Calculated properties

* BaLaScOsSiO₃ (#129): r2SCAN unit cell volume 268.3 Å³, number of atoms in the cell 16
* fluorite-type nickel disilicide: PBEsol unit cell volume (12 atoms) 156.7 Å³
* BaNi₃Ge₃ (#223): r2SCAN volume of the unit cell 276.5 Å³, number of formula units Z 2
* Li4TeCl2 (Fddd): r²SCAN+D4 unit cell volume 1128 Å³, number of formula units Z 8
* SnGeS₃ (#9): r²SCAN+rVV10 volume of the conventional unit cell (Z = 4) 521.4 Å³
* chalcopyrite MgSnAs2 (I-42d): vdW-DF3-opt2 conventional cell volume 447.2 Å³, number of atoms in the cell 16, volume per atom 27.95 Å³
* Ti₄VC₂N₃ (#71): r2SCAN volume of the conventional unit cell (Z = 2) 190.6 Å³, volume per atom 9.530 Å³
* Pd₂₁Pb₂P₆ (#225): OFR2 cell volume V 1752 Å³, number of atoms in the cell 116
* Ga₅N₂As₂Sb (#160): HISS unit-cell volume (hexagonal axes, Z = 3) 559.2 Å³
* Ta₇NbC₂N₂ (#6): PBEsol volume of the conventional unit cell 161.2 Å³, number of formula units Z 1
* MoReS₂Se₂ (#187): PBE+D3(BJ) unit cell volume 108.0 Å³, number of formula units Z 1, volume per atom 18.00 Å³
* LuCu₂O₄ (#88): PBEsol volume of the unit cell 292.6 Å³, number of formula units Z 4
* C₁₄H₁₇ClN₂OS₂ (#2): r²SCAN+rVV10 unit cell volume 722.2 Å³, number of formula units Z 2
* face-centered cubic cobalt: r2SCAN volume of the conventional unit cell (4 atoms) 43.25 Å³
* KPb₂Cl₆ (#136): r²SCAN+rVV10 volume of the unit cell (Z = 2) 586.8 Å³, volume per atom 32.60 Å³
* Ta₂TiSi₆ (#21): MACE-MPA-0 (machine-learned potential) unit-cell volume (Z = 2) 258.1 Å³, volume per atom 14.34 Å³
* Cu₄TlIn₃Te₈ (#5): PBEsol unit cell volume (Z = 2) 956.2 Å³
* BaIr (#166): AM05 (remark: doubtful) cell volume (hexagonal axes, 12 atoms) 441.0 Å³, volume per atom 36.75 Å³
* ZrMoC (#157): PBEsol unit cell volume 126.2 Å³, number of atoms in the cell 9
* Sr₂AlBiO₆ (#225): LAK volume of the conventional unit cell (40 atoms) 512.9 Å³
* MnMoO4 (C2/c): r²SCAN+U volume of the conventional unit cell (Z = 16) 1371 Å³, volume per atom 14.28 Å³
* La₂Sb (#139): PBE volume of the conventional unit cell (Z = 4) 394.8 Å³, volume per atom 32.90 Å³
* SrAg2Se2 (P-3m1): PET-OMat-S (machine-learned potential) unit cell volume 126.6 Å³, number of atoms in the cell 5, volume per atom 25.32 Å³
* PdPt₂Au₉ (#123): r2SCAN unit-cell volume (Z = 1) 202.7 Å³